Simulation summary

rhombohedral LiNa2Sn (space group R-3m) / DFT (r2SCAN) / E_f -0.19 eV per atom